First-principles data

r²SCAN+rVV10 run on Ba-La-Ir compound BaLaIr [P3̄m1] finished: CIE L* = 58, a* = -4, CIE b* = -7, metric chroma C*ab = 8
r2SCAN run on lithium aluminum arsenide (Li₃AlAs₂) [Ibam] finished: EFG Vzz (Al) = 0.37 ×10²¹ V/m², η of the EFG at Al = 0.45, magnitude of CQ(Al) = 1.31 MHz, frequency of the uppermost Al NQR line = 0.377 MHz, EFG Vzz (As) = -7.43 ×10²¹ V/m², η of the EFG at As = 0.14
r2SCAN run on Rb2KHfOF5 [I4mm] finished: avg. Bader charge (Rb) = 0.91 e, avg. Bader charge (K) = 0.88 e, avg. Bader charge (Hf) = 2.75 e, avg. Bader charge (O) = -1.33 e, avg. Bader charge (F) = -0.82 e
r2SCAN run on La-Pt-Zn-Ga compound La₂Pt₄ZnGa₃ [P4̄m2] finished: interband ε2 at 3 eV = 11, interband ε2 at 5 eV = 7.8
PBEsol run on ordered MgS₀.₂₅Se₀.₇₅ [Pmn2₁] finished: average volume per atom = 25.2 Å3/atom
r²SCAN+rVV10 run on RbPSe2S [Immm] finished: nearest-neighbour bond length d(P–Se) = 2.13 Å, nearest-neighbour bond length d(P–S) = 2.15 Å, nearest-neighbour bond length d(Rb–Se) = 3.61 Å
r2SCAN run on Sc-Nb-Ni-Al compound ScNbNi₄Al₂ [P4/mmm] finished: interband ε2 at 3 eV = 15, interband ε2 at 5 eV = 10
r²SCAN+rVV10 run on C11H12O7S [P21/m] finished: avg. Bader charge (C) = 0.42 e, avg. Bader charge (H) = 0.24 e, avg. Bader charge (O) = -1.25 e, avg. Bader charge (S) = 1.26 e
HSE06 run on Cu₂MnO₂₄P₆V₃ [P1] finished: highest Mn on-site moment magnitude within atom-centered spheres = 3.29 Bohr magnetons, highest V on-site moment magnitude within atom-centered spheres = 1.35 Bohr magnetons, highest Cu on-site moment magnitude within atom-centered spheres = 0.81 Bohr magnetons
PBE0 run on LuNOV [P4/mmm] finished: max. atomic spin moment ms = 2.511 Bohr magnetons
HSE06 run on potassium silver arsenide (K₂AgAs) [Cmcm] finished: calculated bandgap energy = 1.82 eV
PBEsol run on rock-salt ScN [Fm-3m], La substituting for Sc, 1 in 16 finished: average DOS within approximately ±0.4 eV of the Fermi level = 0.068 states/eV per atom